Calculated properties

[HSE06] WPtAg (P4/nmm), -2.4% biaxial strain parallel to (001): calculated bandgap = 0.0 eV
[r²SCAN] NbPdBi (I4/mmm): per-atom electron population of the occupied Nb(4d) states = 4.3, normalized first moment of the occupied Nb 4d projected density of states about EF = -2.18 eV, per-atom electron population of the occupied Pd(4d) states = 9.2, normalized first moment of the occupied Pd 4d projected density of states about EF = -3.39 eV, per-atom electron population of the occupied Bi(6s) states = 1.7, normalized first moment of the occupied Bi 6s projected density of states about EF = -11.03 eV
[PBEsol] ordered Mg₀.₈Cd₀.₂S (I-4m2) (remark: without LO-TO splitting): maximum zone-center phonon frequency (no LO-TO splitting) = 401 cm^-1
[r²SCAN] La₂NiGa₂ (C2/m): per-atom electron population of the occupied La(5d) states = 2.1, normalized first moment of the occupied La 5d projected density of states about EF = -1.92 eV, per-atom electron population of the occupied La(4f) states = 0.2, normalized first moment of the occupied La 4f projected density of states about EF = -1.27 eV, per-atom electron population of the occupied Ni(3d) states = 8.8, normalized first moment of the occupied Ni 3d projected density of states about EF = -1.94 eV
[SOGGA] Zr₂Pt₃NiSi₄ (P-4m2), point defect V_Pt⁰ (5-fold site), 40 atoms per supercell: density of states N(E) averaged over approximately EF ± 0.4 eV = 0.468 states/eV per atom
[r2SCAN+SOC] MgNiPd₆ (P4/mmm): total spin magnetisation (μ₀M_spin) = 0.22 T
[r²SCAN] PdPtAuZn (F-43m): Bader partial charge averaged over Pd sites = -0.07 e, Bader partial charge averaged over Pt sites = -0.42 e, Bader partial charge averaged over Au sites = -0.16 e, Bader partial charge averaged over Zn sites = 0.65 e
[r2SCAN+rVV10] NaCl-type NpSb: Bader partial charge averaged over Np sites = 1.48 e, Bader partial charge averaged over Sb sites = -1.48 e
[HSE06] AgCuHgGeS4 (I-4): calculated bandgap = 1.1 eV
[r²SCAN] InGaF6 (R-3): elastic tensor component C15 = -9.7 GPa
[PBEsol] TiPdSi (Pnma), point defect Mn_Ti, 12.5% Mn substitution: calculated highest occupied to lowest unoccupied eigenvalue gap = 0.000 eV
[r2SCAN+U] Sr₂FeAuO₆ (C2/m): bulk elastic modulus = 160 GPa